DFT results

r2SCAN gives Ba5Ru2O10 [C2221] a mh* along c of 14 m_0, a hole effective mass along b of 15 m_0 and a mh* along a of 32 m_0. r2SCAN+U+rVV10 gives FeCl2F2 [Cmmm] a mh* along c of 0.15 m_0 and a hole effective mass along b of 47 m_0. r2SCAN+rVV10 predicts that C14H10Li2O6 [P21/c] has a hole effective mass along b of 2.8 m_0 and a mh* along c of 7.3 m_0. r2SCAN+rVV10 predicts that LaSrPS [R3m] has a mh* (ab plane) of 1.0 m_0 and a mh* along c of 1.1 m_0.